{"compound": "KGaSb", "space_group": "Pmmn", "method": "r²SCAN+rVV10", "nearest-neighbour bond length d(Ga–Sb) [Å]": 2.84, "nearest-neighbour bond length d(K–Ga) [Å]": 3.46}
{"compound": "tetragonal CuAlTe₂(001) deposited on tetragonal ZnSnSb₂(100)", "method": "r²SCAN+rVV10 with dielectric-dependent hybrid r²SCAN band edges", "remark": "not checked against measurements", "hole barrier from CuAlTe₂ into ZnSnSb₂ [eV]": -0.40, "electron barrier from ZnSnSb₂ into CuAlTe₂ [eV]": 1.52}
{"compound": "RbAgSiCl₆", "space_group": "P312", "method": "r²SCAN", "volume [A^3/atom]": 29.4}
{"compound": "Nb₂CrMn₃", "space_group": "R-3m", "method": "r²SCAN", "d ln μ/d ln V of the magnetic moment μ": 2.74, "inverse volume compressibility [GPa]": 131}